{"formula": "triclinic As2Se3", "sg": "P-1, no. 2", "case": "Sn atom occupying an As lattice site, Wyckoff 2i, x = 0.06, y = 0.13, z = 0.16, growth conditions giving the defect its lowest formation energy", "xc": "r2SCAN+rVV10 with HSE06 band edges", "formation energy E_f of the defect with charge +1 for a Fermi level at the top of the valence band [eV]": 1.32, "formation energy E_f of the defect with charge 0 for a Fermi level at the top of the valence band [eV]": 1.03, "formation energy E_f of the defect with charge -1 for a Fermi level at the top of the valence band [eV]": 1.57}
{"formula": "tetragonal Ru5MoHf2B2", "sg": "P4/mbm, no. 127", "xc": "r2SCAN", "hafnium 5d occupation number per atom": 2.8, "occupied Hf 5d band center relative to the Fermi level [eV]": -3.07, "molybdenum 4d occupation number per atom": 5.0, "occupied Mo 4d band center relative to the Fermi level [eV]": -3.53, "ruthenium 4d occupation number per atom": 7.2, "occupied Ru 4d band center relative to the Fermi level [eV]": -3.17}
{"formula": "Cs2Cu2MgBr6", "sg": "C2/m", "xc": "r2SCAN+rVV10", "ΔE(VB1–VB2) [eV]": 0.00}
{"formula": "orthorhombic InIrSr2", "sg": "Amm2, no. 38", "xc": "r2SCAN", "density of states at the Fermi level with spin-orbit coupling [per eV per atom]": 0.49}
{"formula": "monoclinic Bi5RbTe8", "sg": "C2/m, no. 12", "case": "missing Te atom, Wyckoff 4i, x = 0.07, y = 0, z = 0.67, growth conditions giving the defect its lowest formation energy", "xc": "r2SCAN+rVV10 with HSE06 band edges", "remark": "further charges may be stable", "formation energy (E_F = E_g/2) [eV]": 0.97}
{"formula": "tetragonal Al3Mn4Cr", "sg": "P4/mmm, no. 123", "xc": "r2SCAN", "maximum spin moment within an atomic sphere [μB]": 3.21}
{"formula": "trigonal Al2SrH2 (11-20) surface", "sg": "P-3m1, no. 164", "case": "9.0 Å thick film", "xc": "vdW-DF2", "theoretical energy gap [eV]": 0.00}
{"formula": "monoclinic CuAcF6", "sg": "C2/m, no. 12", "case": "under 5 GPa pressure", "xc": "SevenNet-0 (machine-learned potential)", "frequency of the highest optical mode at Γ in the computed cell [cm⁻¹]": 546.6}